Sc4Y5 (space group I4/mmm, tetragonal) by DFT-r2SCAN -> CIE L* 77, a* 1, yellowness (b*) 4, C* value in CIELAB color space 5
La4Ir2S (space group C2/m) by DFT-r2SCAN -> CIE L* 62, a* 2, yellowness (b*) -9, C* value in CIELAB color space 9
Ca5Ge2Pt (space group I4/mcm, tetragonal) by DFT-r2SCAN -> CIE L* 71, a* -11, yellowness (b*) -7, C* value in CIELAB color space 13
Al2La3Rh4 (space group C2/m, monoclinic) by DFT-r2SCAN -> CIE L* 78, a* 0.00, yellowness (b*) 1, C* value in CIELAB color space 1
IrPtTiZn (space group F-43m, cubic) by DFT-r2SCAN -> CIE L* 74, a* 5, yellowness (b*) 2, C* value in CIELAB color space 6
BaCa4Ge3 (space group P4/mmm, tetragonal) by DFT-r2SCAN -> CIE L* 69, a* 1, yellowness (b*) -9, C* value in CIELAB color space 9
Bi2Sr3Tl (space group Immm, orthorhombic) by r2SCAN+rVV10 -> CIE L* 75, a* 2, yellowness (b*) -1, C* value in CIELAB color space 2
CaTi2Rh2 (space group I4/mmm) by DFT-r2SCAN -> CIE L* 72, a* 5, yellowness (b*) 0.00, C* value in CIELAB color space 5
CaGa4LaRh2 (space group Amm2, orthorhombic) by DFT-r2SCAN -> CIE L* 76, a* 2, yellowness (b*) 2, C* value in CIELAB color space 3
Pd4PtZn5 (space group P4/mmm, tetragonal) by DFT-r2SCAN -> CIE L* 80, a* 1, yellowness (b*) 7, C* value in CIELAB color space 7
Hf2Mo3Si (space group P6_3/mmc, hexagonal) by DFT-r2SCAN -> CIE L* 80, a* 2, yellowness (b*) -1, C* value in CIELAB color space 2
Na5Sr3 (space group P4/mmm, tetragonal) by DFT-r2SCAN -> CIE L* 94, a* 0.00, yellowness (b*) 3, C* value in CIELAB color space 3
RuTi2V2 (space group I4/mmm, tetragonal) by DFT-r2SCAN -> CIE L* 80, a* 0.00, yellowness (b*) 0.00, C* value in CIELAB color space 0.00
BaNaPb4Pt2 (space group Amm2, orthorhombic) by DFT-r2SCAN -> CIE L* 76, a* -2, yellowness (b*) 2, C* value in CIELAB color space 2
Ag3BO3 (silver orthoborate) (space group P6_3/mmc, hexagonal) by r2SCAN+rVV10 -> CIE L* 48, a* 0.00, yellowness (b*) -6, C* value in CIELAB color space 6
La2Ni4ZnP3 (space group P-4m2) by DFT-r2SCAN -> CIE L* 71, a* 0.00, yellowness (b*) -1, C* value in CIELAB color space 1
AuLaRh (space group Pmma, orthorhombic) by DFT-r2SCAN -> CIE L* 79, a* -4, yellowness (b*) 5, C* value in CIELAB color space 6
O4RhTa (space group Cmmm, orthorhombic) by DFT-r2SCAN -> CIE L* 57, a* 0.00, yellowness (b*) -4, C* value in CIELAB color space 4
AgAl2Cu3 (space group C2/c, monoclinic) by DFT-r2SCAN -> CIE L* 84, a* 0.00, yellowness (b*) 1, C* value in CIELAB color space 1
Ag3CuMg4 (space group P4/mmm, tetragonal) by DFT-r2SCAN -> CIE L* 91, a* -5, yellowness (b*) -3, C* value in CIELAB color space 6
BaSr3Zn (space group Pm-3m, cubic) by DFT-r2SCAN -> CIE L* 79, a* 1, yellowness (b*) 4, C* value in CIELAB color space 4
AlAuNi2 (space group P4/mmm, tetragonal) by DFT-r2SCAN -> CIE L* 82, a* 1, yellowness (b*) 5, C* value in CIELAB color space 5
BiHfPd2 (space group P4/mmm, tetragonal) by DFT-r2SCAN -> CIE L* 77, a* 3, yellowness (b*) 4, C* value in CIELAB color space 5
Ca2Cu3 (space group Immm) by DFT-r2SCAN -> CIE L* 81, a* 3, yellowness (b*) 8, C* value in CIELAB color space 9